Calculated properties

MgZn₂S₃ (Cmc2₁) by evGW0 => computed band gap 4.6 eV
Ti₂MnRh₂CuAl₂ (P-4m2) by r2SCAN => magnitude of e²qQ/h at the Mn site 12.8 MHz, frequency of the uppermost Mn NQR line 3.85 MHz, principal component of the electric field gradient at the copper site 0.05 ×10²¹ V/m², η of the EFG at Cu 0.00, magnitude of e²qQ/h at the Cu site 0.254 MHz, frequency of the uppermost Cu NQR line 0.127 MHz
AcAgOSe (P4/nmm) by TM => enthalpy of formation -2.1 eV atom⁻¹
Fr₂EuP₂O₇ (C2/c) by r2SCAN => site-projected magnetic moment of Eu 6.77 Bohr magnetons